We ran DFT (r2SCAN) on Sc4Hf3ZrN8 (R-3m) and found that its wavelength of the reflectance dip is 470 nm and its reflectance at the local minimum of the reflection spectrum is 1 %.
When AgZn$_{2}$Ga (No. 160) is calculated with DFT (r2SCAN), the wavelength of the reflectance dip is 660 nm and the reflectance at the local minimum of the reflection spectrum is 77 %.
When YCu2AgP2 (P-3m1) is calculated with DFT (r2SCAN), the wavelength of the reflectance dip is 460 nm and the reflectance at the local minimum of the reflection spectrum is 39 %.
When CaIn$_{2}$N$_{2}$ (No. 166) is calculated with DFT (r2SCAN), the wavelength of the reflectance dip is 440 nm and the reflectance at the local minimum of the reflection spectrum is 28 %.